{"formula": "Ba3TiCo11As36", "sg": "P-3", "xc": "DFT (r2SCAN)", "conventional cell volume [Å³]": 896.6, "number of formula units Z": 1, "volume per atom [Å³]": 17.58}
{"formula": "YPtPdIn", "sg": "F-43m", "xc": "PET-MAD-S 1.6 (machine-learned potential)", "unit cell volume [Å³]": 308.1, "number of formula units Z": 4}
{"formula": "MnSnSe4", "sg": "P2/m", "xc": "r2SCAN+rVV10", "unit cell volume (6 atoms) [Å³]": 144.8}
{"formula": "SrCuSbF", "sg": "P4/nmm", "xc": "r2SCAN+rVV10", "volume of the unit cell [Å³]": 162.6, "number of atoms in the cell": 8}
{"formula": "Ag2InGa2Sn3", "sg": "C222", "xc": "HSEsol", "remark": "doubtful: it relaxed to a cell whose proportions differ from the given one's by over 8%", "unit-cell volume (16 atoms) [Å³]": 345.8, "volume per atom [Å³]": 21.61}
{"formula": "RbK2SmV2O8", "sg": "P-3m1", "xc": "r2SCAN+rVV10", "unit cell volume (14 atoms) [Å³]": 235.2, "volume per atom [Å³]": 16.80}
{"formula": "CoNi3Te4O4", "sg": "I4mm", "xc": "DFT (r2SCAN)", "remark": "doubtful", "unit-cell volume [Å³]": 435.3, "number of formula units Z": 2}
{"formula": "Cs2S", "sg": "P63/mmc", "xc": "PBE+D3", "volume of the unit cell (6 atoms) [Å³]": 240.3}
{"formula": "1T-HfTe2", "sg": "P-3m1", "xc": "rVV10", "unit cell volume [Å³]": 94.01, "number of formula units Z": 1}
{"formula": "HfTiNb2Co2Si4", "sg": "Cm", "xc": "BEEF-vdW", "volume of the conventional unit cell (20 atoms) [Å³]": 289.6}
{"formula": "cubic Pb2ScTaO6", "sg": "Fm-3m", "xc": "hybrid DFT (HSE06)", "volume of the unit cell (40 atoms) [Å³]": 537.4}
{"formula": "RbAgSe", "sg": "F-43m", "xc": "SevenNet-l3i5 (machine-learned potential)", "cell volume [Å³]": 381.6, "number of atoms in the cell": 12}
{"formula": "Mn3Al2B3O12", "sg": "Ia-3d", "xc": "r2SCAN+U", "cell volume (Z = 8) [Å³]": 1318, "volume per atom [Å³]": 8.240}
{"formula": "Y3PSb2", "sg": "P-3m1", "xc": "DFT-PBEsol", "cell volume (Z = 1) [Å³]": 157.2, "volume per atom [Å³]": 26.20}
{"formula": "HfTiPd", "sg": "Pnma", "xc": "r2SCAN+rVV10", "volume of the conventional unit cell (12 atoms) [Å³]": 217.3, "volume per atom [Å³]": 18.11}
{"formula": "CuVS2", "sg": "R3m", "xc": "DFT (r2SCAN)", "conventional cell volume (hexagonal axes, Z = 3) [Å³]": 184.7}
{"formula": "SrZrAu2", "sg": "P4/mmm", "xc": "MS0", "unit-cell volume (Z = 1) [Å³]": 93.31}
{"formula": "TlGd4Al3Ta2O16", "sg": "P21/c", "xc": "DFT (r2SCAN)", "unit-cell volume (Z = 2) [Å³]": 629.7}
{"formula": "Zr3N4", "sg": "Pnma", "xc": "DFT (r2SCAN)", "unit cell volume (Z = 4) [Å³]": 330.7}
{"formula": "PtTe", "sg": "R-3m", "xc": "DFT-PBEsol", "unit cell volume (hexagonal axes, 12 atoms) [Å³]": 269.8}
{"formula": "K2TeOF4", "sg": "C2/c", "xc": "r2SCAN+rVV10", "cell volume (32 atoms) [Å³]": 550.1, "volume per atom [Å³]": 17.19}
{"formula": "KScPb2O6", "sg": "Amm2", "xc": "DFT-PBEsol", "volume of the conventional unit cell (20 atoms) [Å³]": 305.2, "volume per atom [Å³]": 15.26}
{"formula": "MgNb2O5", "sg": "Cmcm", "xc": "MACE-MPA-0 (machine-learned potential)", "volume of the conventional unit cell [Å³]": 404.2, "number of atoms in the cell": 32}
{"formula": "Mg3Pd3Ga8", "sg": "Immm", "xc": "DFT (r2SCAN)", "volume of the unit cell [Å³]": 490.3, "number of atoms in the cell": 28, "volume per atom [Å³]": 17.51}
{"formula": "ScPdIn5", "sg": "P4/mmm", "xc": "optB88-vdW", "volume of the conventional unit cell [Å³]": 163.1, "number of formula units Z": 1, "volume per atom [Å³]": 23.30}
{"formula": "Gd3Au4Ge4", "sg": "Immm", "xc": "DFT (r2SCAN)", "volume of the unit cell [Å³]": 449.0, "number of formula units Z": 2}
{"formula": "ScMn6Ge6", "sg": "P6/mmm", "xc": "DFT (r2SCAN)", "unit cell volume [Å³]": 184.0, "number of atoms in the cell": 13, "volume per atom [Å³]": 14.15}
{"formula": "ilmenite CdTiO3", "sg": "R-3", "xc": "r2SCANh", "volume of the unit cell (hexagonal axes, Z = 6) [Å³]": 351.6}
{"formula": "Cu2In3", "sg": "P-3m1", "xc": "DFT-PBEsol", "cell volume V [Å³]": 94.66, "number of atoms in the cell": 5}
{"formula": "SrGaSn", "sg": "P6_3/mmc", "xc": "DFT (r2SCAN)", "unit cell volume (12 atoms) [Å³]": 341.0}
{"formula": "Ga2AlNAs2", "sg": "I-4m2", "xc": "PET-MAD-S 1.6 (machine-learned potential)", "unit cell volume [Å³]": 221.4, "number of formula units Z": 2, "volume per atom [Å³]": 18.45}
{"formula": "NiMnSbO6", "sg": "P-31c", "xc": "r2SCAN+U", "volume of the conventional unit cell (18 atoms) [Å³]": 187.7}